Compound & Space group & System & Method & Result \\
\hline
Cu2HfTe3 & C2/m & N on Te's site, site 4i at 0.08 0 0.82, in the growth that favours it most & r2SCAN with HSE06 band edges & defect formation energy at the valence band maximum (q = 0) 1.54 eV; defect formation energy at the valence band maximum (q = -1) 1.56 eV \\
YScSb2 & P4/mmm & - & r2SCAN+rVV10 & reflectivity for light of wavelength 450 nm 42 %; reflectivity for light of wavelength 550 nm 42 %; reflectivity for light of wavelength 633 nm 42 %; reflectivity for light of wavelength 650 nm 43 % \\